gallium niobium oxide (GaNbO<sub>4</sub>) (No. 216), at the lattice parameters of AlNbO<sub>4</sub> | mBEEF | calculated E<sub>g</sub> (direct) 5.464 eV
AcTeCl (No. 129) | r2SCAN+rVV10 shifted to the HSE06 gap | calculated onset–gap separation (E<sub>onset</sub> − E<sub>gap</sub>) 0.62 eV | threshold energy for direct absorption of 10 per micrometer 3.63 eV | direct-transition absorption coefficient α(589 nm) 0.66 per μm | theoretical maximum power conversion efficiency of a 0.5 μm thick solar cell from direct absorption 14.4 %
intermetallic CoPdNi<sub>4</sub> (No. 65), biaxially strained by +0.75% in the (001) plane | r2SCAN | magnetization M 0.9 Bohr magnetons per atom
InP, N migration by the interstitial mechanism, zinc-blende, charge 0, unpaired electrons: 1 | RPA+ on r2SCAN's orbitals (remark: In r2SCAN, at the highest saddle, a mostly filled level lies 0.20 eV above the host's conduction edge, so with that method's gap the defect may not hold this charge there; The program warned of lost_moment) | E<sub>m</sub> (3D) 1.43 eV
strontium calcium rhodium oxide (SrCa<sub>2</sub>Rh<sub>3</sub>O<sub>8</sub>) (No. 160) | r2SCAN | per-atom electron population of the occupied Rh(4d) states 7.2 | Rh 4d-band center vs. E<sub>F</sub> (occupied states) -2.77 eV | per-atom electron population of the occupied O(2p) states 5.0 | O 2p-band center vs. E<sub>F</sub> (occupied states) -4.00 eV
Ca<sub>2</sub>GeO<sub>4</sub> (No. 62) | r2SCAN | wavenumber of the most intense infrared band 674 1/cm | band strength A of the most intense IR absorption 489 km/mol | total IR intensity 3910 km/mol | highest LO frequency of the IR-active modes 810 1/cm
intermetallic Zr<sub>6</sub>RhZn (No. 148) | r2SCAN | stiffness matrix element C<sub>15</sub> -9.9 GPa
bismuthinite (Bi2S3) (Pnma), interstitial Bi, in the growth that favours it most | r2SCAN+rVV10 with HSE06 band edges | ΔE<sub>f</sub>(q = +3) with the Fermi energy at the VBM -1.97 eV | ΔE<sub>f</sub>(q = +2) with the Fermi energy at the VBM -0.36 eV | ΔE<sub>f</sub>(q = +1) with the Fermi energy at the VBM 0.72 eV
yttrium chromium gold carbide (Y<sub>2</sub>CrAuC) (No. 123) | r2SCAN | stiffness matrix element C<sub>11</sub> 207 GPa | stiffness matrix element C<sub>12</sub> 35.3 GPa | stiffness matrix element C<sub>13</sub> 47.9 GPa | stiffness matrix element C<sub>33</sub> 281 GPa | stiffness matrix element C<sub>44</sub> 49.8 GPa | stiffness matrix element C<sub>66</sub> 48.6 GPa
interface of β-Al<sub>0.25</sub>In<sub>0.25</sub>Ga<sub>1.5</sub>O<sub>3</sub> with β-AlGaO<sub>3</sub> grown on β-Ga<sub>2</sub>O<sub>3</sub>(001) | a dielectric-dependent hybrid with spin–orbit coupling | ΔE<sub>c</sub> (β-AlGaO<sub>3</sub> relative to β-Al<sub>0.25</sub>In<sub>0.25</sub>Ga<sub>1.5</sub>O<sub>3</sub>) 0.866 eV | calculated bandgap of β-Al<sub>0.25</sub>In<sub>0.25</sub>Ga<sub>1.5</sub>O<sub>3</sub> 5.036 eV | calculated bandgap of β-AlGaO<sub>3</sub> 6.044 eV
ScMgPt2 (P4/mmm) | r2SCAN | absorptive part of the interband relative permittivity at 0.5 eV 23 | absorptive part of the interband relative permittivity at 0.75 eV 37 | absorptive part of the interband relative permittivity at 1 eV 37 | absorptive part of the interband relative permittivity at 1.25 eV 21 | absorptive part of the interband relative permittivity at 1.5 eV 23 | absorptive part of the interband relative permittivity at 2 eV 23
AgInSnO4 (I-4) | r2SCAN | heat of formation -1.2 eV atom⁻¹
NiO (I4/m) | PBEsol+DMFT | max. long-lived d moment (PM state) 1.828 μ_B | largest unscreened (instantaneous) d-shell local moment 1.876 μ_B
platinum tin sulfide (Pt<sub>2</sub>SnS<sub>6</sub>) (No. 12) | r2SCAN and r2SCAN+rVV10 | static relative permittivity 12
calcium iridium gold nitride (Ca<sub>2</sub>IrAuN) (No. 123) | r2SCAN | absorptive part of the interband relative permittivity at 0.5 eV 11 | absorptive part of the interband relative permittivity at 0.75 eV 5.4 | absorptive part of the interband relative permittivity at 1 eV 8.2 | absorptive part of the interband relative permittivity at 1.25 eV 20 | absorptive part of the interband relative permittivity at 1.5 eV 21 | absorptive part of the interband relative permittivity at 2 eV 12
orthorhombic RbLi2BrCl2 (Immm), +1.6% axial strain in the [010] direction | N12-SX | conduction-band effective mass 0.41 m₀
Bi<sub>3</sub>SeS<sub>3</sub> (No. 11), electrons | r2SCAN with spin–orbit coupling (remark: The undoped crystal's own electrons and holes change the coefficient by 10 μV/K or more up to 10²¹ per cm³ at 300 K, up to 10²¹ at 600 K and up to 10²¹ at 900 K, and the second set's often at heavier doping and lower temperature too. Those values, of which some even have their sign reversed, hang on the overlap, and on giving electrons and holes the same relaxation time. r2SCAN can close a real gap. HSE06 gives these bands no gap) | Seebeck coefficient at 300 K and a carrier concentration of 1e+18 cm⁻³ -3 μV K⁻¹ | Seebeck coefficient at 300 K and a carrier concentration of 1e+19 cm⁻³ -2 μV K⁻¹ | Seebeck coefficient at 300 K and a carrier concentration of 1e+20 cm⁻³ -2 μV K⁻¹ | Seebeck coefficient at 300 K and a carrier concentration of 1e+21 cm⁻³ 1 μV K⁻¹
Ba<sub>2</sub>Zn<sub>3</sub>Sb<sub>2</sub>O<sub>2</sub> (No. 139) | r2SCAN | modulus of elasticity in shear 29.2 GPa | elastic modulus 75.4 GPa | Poisson coefficient 0.29 | calculated density 6.43 g cm⁻³ | bulk modulus of elasticity 56.6 GPa | A^U 0.69
strontium aluminum oxide (Sr<sub>2</sub>Al<sub>6</sub>O<sub>11</sub>) (No. 58), Cl<sub>O</sub> center, 4g site at (0.06, 0.3, 0), under growth conditions most favorable to the defect | r2SCAN with HSE06 band edges (remark: further charges may be stable) | ΔE<sub>f</sub>(q = +1) with the Fermi energy at the VBM -1.37 eV | ΔE<sub>f</sub>(q = 0) with the Fermi energy at the VBM 3.58 eV | ΔE<sub>f</sub>(q = -1) with the Fermi energy at the VBM 8.45 eV
C<sub>8</sub>H<sub>4</sub>Cu<sub>3</sub>IN<sub>8</sub> (No. 12) | r2SCAN+rVV10 | energy above the convex hull 272 meV per atom | cohesive energy E<sub>c</sub> 5.00 eV atom⁻¹ | calculated density 3.22 g cm⁻³ | ΔE<sub>f</sub> with SOC 0.135 eV atom⁻¹
PtSn4S8Se2 (P3m1) | mBEEF (remark: doubtful: it includes the strain energy of another functional's geometry) | heat of formation -0.4 eV atom⁻¹
LiCrF4 (I41md) | r2SCAN+U | density-of-states mass of conduction electrons 7.4 m₀ | conduction-band effective DOS at 300 K 5.1e+20 cm⁻³ | separation between the lowest conduction band and the next one of the same spin 0.27 eV | energy distance to the bottom of the conduction band of opposite spin 1.08 eV | hole effective mass 25 m₀ | DOS effective mass m*<sub>DOS</sub> (holes) 22 m₀
WSnO4 (Pnna), +0.5% biaxial strain in the (001) plane | PBEsol | wavenumber of the lowest-lying optical phonon at the Brillouin zone centre (negative if imaginary) 27.79 1/cm
BaZn2 (P6/mmm) | PBEsol | volume per atom 27 Å3/atom
B-type Dy<sub>2</sub>O<sub>3</sub>, holes | r2SCAN with spin–orbit coupling | Seebeck coefficient at 300 K and a carrier concentration of 1e+18 cm⁻³ 706 μV K⁻¹ | Seebeck coefficient at 300 K and a carrier concentration of 1e+19 cm⁻³ 509 μV K⁻¹ | Seebeck coefficient at 300 K and a carrier concentration of 1e+20 cm⁻³ 320 μV K⁻¹ | Seebeck coefficient at 300 K and a carrier concentration of 1e+21 cm⁻³ 164 μV K⁻¹
Hf2Ir6C (Fm-3m) | PBEsol | compression modulus 310 GPa
C5H10Cl3MoO2 (P-1) | r2SCAN+rVV10 shifted to the HSE06 gap | threshold energy for direct absorption of 1 per micrometer 3.23 eV | calculated onset–gap separation (E<sub>onset</sub> − E<sub>gap</sub>) 0.43 eV | threshold energy for direct absorption of 10 per micrometer 4.49 eV | direct-transition absorption coefficient α(589 nm) 0.00 per μm | theoretical maximum power conversion efficiency of a 0.5 μm thick solar cell from direct absorption 1.1 %
intermetallic Nd<sub>2</sub>Zn<sub>5</sub>Pb (No. 63) | r2SCAN | stiffness matrix element C<sub>44</sub> 34.0 GPa | stiffness matrix element C<sub>55</sub> 59.3 GPa | stiffness matrix element C<sub>66</sub> 42.7 GPa
LaMg<sub>2</sub>(110) on top of ZrRu(110) | r2SCAN+rVV10 | separation work 2.48 J m⁻² | shortest interatomic distance across the interface 2.53 Å | work function of LaMg<sub>2</sub> minus that of ZrRu -1.15 eV
glassy AsTeSe (atomic ratio As:Te:Se = 24:8:68) | r2SCAN+rVV10 (remark: a learned potential made the glass; its conductivities tend to be high) | minimum thermal conductivity at 300 K (Cahill-Pohl model) 0.25 W/m·K | high-temperature minimum thermal conductivity (Cahill model) 0.25 W/m·K | longitudinal acoustic (LA) sound velocity v<sub>LA</sub> 2.12 km/s | transverse sound velocity 1.14 km/s
YSe on 6H-SiC(0001) | r2SCAN with HSE06 band edges (remark: this method failed its lab check) | n-type Schottky barrier height 1.10 eV | p-type Schottky barrier height 1.81 eV
La3Nb2Ge2 (Pmma) | r2SCAN | magnetization M 0.0 Bohr magnetons per atom